formula  symmetry  functional  result  experimental value
KNaTlSb  F-43m  r2SCAN+rVV10 shifted to the HSE06 gap  refractive index n (λ → ∞) 3.86; clamped-ion dielectric permittivity ε(∞) 14.9; real part of the complex refractive index at 589 nm 3.82; lowest photon energy with direct absorption coefficient α_dir ≥ 1 μm⁻¹ 1.34 eV; theoretical energy difference ΔE (absorption onset minus band gap) 1.01 eV; lowest photon energy with direct absorption coefficient α_dir ≥ 10 μm⁻¹ 1.44 eV  -
Lu2Hf2O7  C2/m  r2SCAN shifted to the HSE06 gap  refractive index n (λ → ∞) 1.85; clamped-ion dielectric permittivity ε(∞) 3.42; real part of the complex refractive index at 589 nm 1.87; static electronic birefringence 0.031; Δn(589 nm) 0.032; V-number 49  -
Ba₃WN₄  Pmn2₁, orthorhombic  r2SCAN shifted to the HSE06 gap  refractive index n (λ → ∞) 2.29; clamped-ion dielectric permittivity ε(∞) 5.24; real part of the complex refractive index at 589 nm 2.42; static electronic birefringence 0.035; Δn(589 nm) 0.048; lowest photon energy with direct absorption coefficient α_dir ≥ 1 μm⁻¹ 3.12 eV  -
NaCa₂CrCl₈  P2/m, monoclinic  r2SCAN+U+rVV10 shifted to the HSE06 gap  refractive index n (λ → ∞) 1.76; clamped-ion dielectric permittivity ε(∞) 3.09; real part of the complex refractive index at 589 nm 1.79; static electronic birefringence 0.020; Δn(589 nm) 0.020; V-number 28  -
CsPbIBr₂  P4/mbm, tetragonal  r2SCAN+rVV10 shifted to the HSE06 gap  refractive index n (λ → ∞) 2.14; clamped-ion dielectric permittivity ε(∞) 4.59; real part of the complex refractive index at 589 nm 2.38; static electronic birefringence 0.238; Δn(589 nm) 0.529; lowest photon energy with direct absorption coefficient α_dir ≥ 1 μm⁻¹ 2.21 eV  -
Li₂CaMnCl₆  R3, rhombohedral  r2SCAN+U shifted to the HSE06 gap  refractive index n (λ → ∞) 1.73; clamped-ion dielectric permittivity ε(∞) 2.99; real part of the complex refractive index at 589 nm 1.75; static electronic birefringence 0.004; Δn(589 nm) 0.004; V-number 44  -
C₁₁H₂₁N₃  Cc, monoclinic  r2SCAN+rVV10 shifted to the HSE06 gap  refractive index n (λ → ∞) 1.65; clamped-ion dielectric permittivity ε(∞) 2.71; real part of the complex refractive index at 589 nm 1.67; static electronic birefringence 0.080; Δn(589 nm) 0.087; V-number 37  -
CsCrP₂Se₂S₅  C2, monoclinic  r2SCAN+rVV10 shifted to the HSE06 gap  refractive index n (λ → ∞) 2.32; clamped-ion dielectric permittivity ε(∞) 5.40; real part of the complex refractive index at 589 nm 2.47; static electronic birefringence 0.181; Δn(589 nm) 0.246; V-number 10  -
Bi₂O₃  P3̄m1, trigonal  r2SCAN shifted to the HSE06 gap with spin–orbit coupling  refractive index n (λ → ∞) 2.83; clamped-ion dielectric permittivity ε(∞) 8.01; real part of the complex refractive index at 589 nm 3.28; static electronic birefringence 0.060; Δn(589 nm) 0.059; lowest photon energy with direct absorption coefficient α_dir ≥ 1 μm⁻¹ 2.13 eV  Bi2O3 (P21/c): refractive index 2.45 (at 589 nm)
BaGa2TiO6  C2/c  r2SCAN shifted to the HSE06 gap  refractive index n (λ → ∞) 1.81; clamped-ion dielectric permittivity ε(∞) 3.27; real part of the complex refractive index at 589 nm 1.84; static electronic birefringence 0.097; Δn(589 nm) 0.103; V-number 37  -
C₁₃H₁₀CrO₅S  P1̄, triclinic  r2SCAN+rVV10 shifted to the HSE06 gap  refractive index n (λ → ∞) 1.94; clamped-ion dielectric permittivity ε(∞) 3.76; real part of the complex refractive index at 589 nm 2.05; static electronic birefringence 0.268; Δn(589 nm) 0.373; lowest photon energy with direct absorption coefficient α_dir ≥ 1 μm⁻¹ 2.90 eV  -
Na₂CdNiCl₆  R3, rhombohedral  r2SCAN+U shifted to the HSE06 gap  refractive index n (λ → ∞) 1.78; clamped-ion dielectric permittivity ε(∞) 3.16; real part of the complex refractive index at 589 nm 1.81; static electronic birefringence 0.002; Δn(589 nm) 0.004; V-number 30  -